DFT results

| crystal | space group | system | functional | remark | result |
|---|---|---|---|---|---|
| Mn₂U₂C₃ | C2/m | - | r2SCAN meta-GGA | - | net spin moment 0.0 μ_B/atom |
| RbInCrBr6 | P312 | - | r²SCAN+U+rVV10 shifted to the HSE06 gap | - | ordinary index n_o at 589 nm (E ⊥ c) 2.37; refractive index along the c axis at 589 nm 1.95 |
| (C₈H₁₄N₂)Br₂ | P1̄ | - | HSE06 hybrid DFT | - | calculated E_g 4.7 eV |
| rocksalt InP | - | - | anisotropic Eliashberg theory in r²SCAN | - | superconducting transition temperature from anisotropic Eliashberg theory in r2SCAN, including any correction for spin-orbit coupling 14.0 K |
| CdTe(100) [F4̄3m]/HgCdTe₂(001) [P4̄m2] [zincblende (100)] interface | - | - | HSE06 hybrid DFT | not checked against measurements | valence band offset E_v(CdTe) − E_v(HgCdTe₂) -0.22 eV; conduction band offset E_c(CdTe) − E_c(HgCdTe₂) 0.63 eV |
| CdRb₂GeTe₄ | I4̄2m | - | r²SCAN+rVV10 | - | hole effective mass in the ab plane 0.84 m_0; hole effective mass along c 0.98 m_0 |
| HgCaBaSb₂ | Cmc2₁ | - | r²SCAN+rVV10 | - | volume per atom 33 Å^3/atom |
| ScKFr₂I₆ | Fm3̄m | - | HSE06 hybrid DFT | - | calculated E_g 3.5 eV |
| Ta2Nb2Rh | I4/mmm | - | r2SCAN meta-GGA | - | interband ε_2 at 0.5 eV 119; interband ε_2 at 0.75 eV 79; interband ε_2 at 1 eV 73; interband ε_2 at 1.25 eV 64; interband ε_2 at 1.5 eV 44; interband ε_2 at 2 eV 25 |
| Bi₂Ba₆NF | Fm3̄m | - | r²SCAN+rVV10 | - | number of 5p electrons per barium atom in filled states 6.0; occupied Ba 5p band centre relative to E_F -14.78 eV; number of 6s electrons per bismuth atom in filled states 1.8; occupied Bi 6s band centre relative to E_F -10.98 eV; number of 6p electrons per bismuth atom in filled states 4.7; occupied Bi 6p band centre relative to E_F -2.56 eV |
| InZn₂PdSc₄ | R3̄m | - | r2SCAN meta-GGA | - | Re ε_r at 633 nm wavelength 0.90; imaginary dielectric function ε_2(633 nm) 15 |
| RuNiCu5Al | Pmm2 | - | DFT-LDA | - | electronic density of states near the Fermi level (within about 0.2 eV) 0.767 states/eV per atom |
| NiCaO₃ | P6₃mc | - | r²SCAN+U + spin-orbit coupling | - | number density of carriers of each sign without doping at 900 K 2.5e+16 per cm³ |
| Zn₅Cd₂BeS₈ | R3m | - | DFT (PBEsol) | - | electron effective mass m* 0.18 m_0 |
| SnPdZr | F4̄3m | free holes | r²SCAN + spin-orbit coupling | The undoped crystal's own electrons and holes change the coefficient by 10 μV/K or more up to 10¹⁹ per cm³ at 600 K and up to 10²⁰ at 900 K, and the second set's often at heavier doping and lower temperature too. Those values, of which some even have their sign reversed, hang on the gap, and on giving electrons and holes the same relaxation time. HSE06 gives these bands a gap of 0.63 eV | 600 K Seebeck coefficient when doped to 1e+18 carriers per cubic centimeter 161 uV/K; 600 K Seebeck coefficient when doped to 1e+19 carriers per cubic centimeter 454 uV/K; 600 K Seebeck coefficient when doped to 1e+20 carriers per cubic centimeter 278 uV/K; 600 K Seebeck coefficient when doped to 1e+21 carriers per cubic centimeter 113 uV/K |
| TiMo2B2 | P4/mbm | (301) surface | r2SCAN meta-GGA | - | work function 4.2 eV |
| La6WO12 | R-3 | La vacancy | r²SCAN with HSE06 band edges | - | ZPL energy for electron capture by the -2 charge state 2.53 eV; relaxation energy E_rel (electron capture, initial charge -2) 0.95 eV; average phonon energy for electron capture in charge state -2 42 meV; Huang–Rhys factor (lower bound) for electron capture in the -2 charge state 22.6; classical electron capture barrier for charge state -2 0.67 eV; vertical emission energy for radiative electron capture by the -2 state 1.59 eV |
| Ru₃Zr₂Hf | P4/mmm | -1.5% uniaxial strain along [001] | MACE-MPA-0 (machine-learned potential) | - | strain-induced change in total energy 3.514 meV per atom; axial stress under uniaxial loading (tensile positive) -4.339 GPa |
| AuSb2Xe2F12 | P-1 | - | r²SCAN+rVV10 | - | one-dimensional rms displacement of Au atoms at 298 K 0.149 angstrom; one-dimensional rms displacement of Sb atoms at 298 K 0.148 angstrom; one-dimensional rms displacement of Xe atoms at 298 K 0.170 angstrom; one-dimensional rms displacement of F atoms at 298 K 0.191 angstrom |
| Al₄Ga₂Sb₅As | Cm | - | r²SCAN+D3(BJ) | - | electron effective mass m* 0.20 m_0 |
| C₁₄H₁₄MnN₂O₅S₂ | C2/c | - | r²SCAN+rVV10 | without LO-TO splitting | highest phonon wavenumber at q = 0 (without LO–TO splitting) 3541 cm-1 |
| Rb2KCrOF5 | Fmm2 | - | r²SCAN+U | - | calculated minimum direct energy gap 0.89 eV |
| Ti₄Sc₂Ge₃C₃ | C2/c | - | r2SCAN meta-GGA | - | bulk resistivity times mean free path along the axis where the product is largest 39.4 ×10⁻¹⁶ Ω m² |
| SrBa₂As₄ | Fdd2 | (101) face, outermost layer 2 As, subsurface Sr, from the bulk band edges | r²SCAN+rVV10 | - | surface electron affinity 3.1 eV |